Simulation summary

r²SCAN gives MnIr8 (I4/mmm) a total magnetic moment of 1.20 μB per formula unit.

DFT-LDA gives NiCu2Sn3 (No. 194) a net magnetic moment of 0.00 μB/formula unit.

GGA-PBEsol predicts that Fe2Co5Zn (No. 139) (remark: another spin order may be lower) has a magnetic moment per formula unit of 13.22 μB.

r²SCAN gives BaTa7Ru4 (No. 129) a total magnetic moment of 0.00 μB per formula unit.

r²SCAN gives GdRh6InB2 (No. 225) a magnetic moment per formula unit of 5.90 μB.

r2SCAN+U+rVV10 gives Ni3SnO5 (P21/m) a net magnetic moment per formula unit of 0.00 μB.

vdW-DF2 gives cesium manganese tribromide (CsMnBr3) (No. 194) (remark: in its own antiferromagnetic order) a total magnetic moment of 0.00 μB/formula unit.

r²SCAN predicts that SrReN3 (R3c) has a magnetic moment of 0.00 μB/formula unit.

r²SCAN gives AgZn5C3 (No. 143) a magnetic moment per formula unit of 0.00 μB.

PBE+U gives Co2Al2O5 (No. 194) a total magnetic moment per formula unit of 0.00 μB.

DFT-LDA predicts that LiMnPO4 (Pnma) (remark: in its own antiferromagnetic order) has a total magnetic moment of 0.00 μB/formula unit.

r²SCAN predicts that Ti2Cu3Al (P63/mmc) has a net moment of 3.09 μB per formula unit.

r²SCAN predicts that CeNiAl (No. 189) has a magnetic moment per formula unit of 0.00 μB.

r2SCAN+rVV10 gives Ba3SrB8O16 (No. 13) a magnetic moment of 0.00 μB/formula unit.

LAK predicts that FeCoB (Amm2) (remark: another spin order may be lower) has a net moment of 4.28 μB per formula unit.

r²SCAN predicts that SmAg2Zn (R-3m) (remark: another spin order may be lower) has a magnetic moment of 6.03 μB/formula unit.